Calculated properties

* ordered TiIn₀.₅Al₀.₅ (space group Pmmn): r2SCAN enthalpy of formation -0.3 eV per atom
* Fr4Pa3Si4O17 (space group C2/m): r2SCAN enthalpy of formation -3.2 eV per atom
* LiPtGa (space group P63/mmc): optB88-vdW enthalpy of formation -0.7 eV per atom
* Gd₄BCl₅ (space group C2/m): r²SCAN+rVV10 enthalpy of formation -2.0 eV per atom
* Rh4Zn3As (space group I4/mmm): optB88-vdW (remark: doubtful: it includes the strain energy of another functional's geometry) enthalpy of formation -0.4 eV per atom
* Al₆WZr (space group P4/mmm): r2SCAN enthalpy of formation -0.3 eV per atom
* MoVSe₃Te (space group Cm): rev-vdW-DF2 enthalpy of formation -0.6 eV per atom
* RaSr3Zr4O12 (space group Amm2): r2SCAN enthalpy of formation -3.6 eV per atom
* BaMg3TiN4 (space group Cm): r2SCAN enthalpy of formation -1.2 eV per atom
* Ni₈MnSc₃ (space group R3m): r2SCAN enthalpy of formation -0.4 eV per atom
* ordered In₀.₄Ga₀.₂Al₀.₄As (space group I4̄m2): PBEsol enthalpy of formation -0.3 eV per atom
* WNbSiC₃ (space group P3m1): RPA@r²SCAN enthalpy of formation 0.3 eV per atom